compound & symmetry & method & result \\
\hline
indium lithium oxide (InLiO) & P4$_2$22 & PBE & unit cell volume 207.6 Å³; number of formula units Z 4 \\
P2Ru2Tb & I4/mmm & PBE & unit cell volume (Z = 2) 158.0 Å³ \\
Fe-Co-Pt compound FeCoPt & P6$_3$/mmc & r2SCAN & unit cell volume 77.75 Å³; number of formula units Z 2 \\
indium aluminum gallium oxide (In$_2$AlGaO$_6$) & Cm & PBEsol & unit cell volume (20 atoms) 242.3 Å³ \\
GaClBrI & P2$_1$/m & PET-MAD-S 1.6+D3(BJ) (machine-learned potential) & unit cell volume (8 atoms) 280.6 Å³ \\
zinc cadmium copper oxide (ZnCdCuO$_3$) & P4mm & rev-vdW-DF2 & unit cell volume (12 atoms) 156.1 Å³; volume per atom 13.01 Å³ \\
neptunium palladium germanide (NpPd$_2$Ge$_2$) & P4/nmm & r2SCAN & unit cell volume (Z = 2) 187.7 Å³ \\
Re-Al compound Re$_3$Al$_2$ & I4/mmm & r2SCAN & unit cell volume (Z = 2) 142.4 Å³ \\
Zn4Se3Te & Pmm2 & r2SCAN+D3(BJ) & unit cell volume (8 atoms) 189.7 Å³ \\
thallium magnesium bromide (Tl$_2$MgBr$_4$) & I4/mmm & r2SCAN+rVV10 & unit cell volume (Z = 2) 443.5 Å³ \\
FeCoAl2 & P4/mmm & SevenNet-0 (machine-learned potential) & unit cell volume 46.83 Å³; number of formula units Z 1 \\
Li6MoAs3 & C2/m & r2SCAN & unit cell volume 675.6 Å³; number of formula units Z 4; volume per atom 16.89 Å³ \\
GaSeF & P2$_1$/m & SevenNet-0+D3(BJ) (machine-learned potential) & unit cell volume (Z = 2) 125.6 Å³ \\
InAl2GaPAs3 & Pm & PBE & unit cell volume (8 atoms) 194.4 Å³ \\
monoclinic MoO$_2$ & P2$_1$/c & MS2 & unit cell volume 131.2 Å³; number of atoms in the cell 12 \\
Cd$_2$PI & P3m1 & PBE & unit cell volume (Z = 1) 135.5 Å³ \\
SbNH3Cl5 & P1 & optB86b-vdW & unit cell volume (10 atoms) 199.7 Å³ \\
barium strontium sulfide (Ba$_3$SrS) & Pm-3m & r2SCAN+rVV10 & unit cell volume 255.5 Å³; number of atoms in the cell 5 \\
In2Ta3S6 & R32 & r2SCAN & unit cell volume (hexagonal axes) 740.9 Å³; number of atoms in the cell 33 \\
hafnium molybdenum silicide (HfMoSi) & P4/nmm & r2SCAN & unit cell volume (Z = 2) 100.2 Å³ \\
scandium gallium antimonide (ScGaSb$_2$) & P3m1 & r2SCAN+rVV10 & unit cell volume (80 atoms) 2140 Å³ \\
barium vanadium selenide (BaVSe$_3$) & Cmc2$_1$ & r2SCAN+rVV10 & unit cell volume (20 atoms) 500.4 Å³ \\
W-Pd-In compound WPd$_2$In & P4/mmm & OFR2 & unit cell volume (4 atoms) 63.92 Å³ \\
L12 AuAg3 & Pm-3m & PET-OMAD-S (machine-learned potential) & unit cell volume 66.59 Å³; number of atoms in the cell 4 \\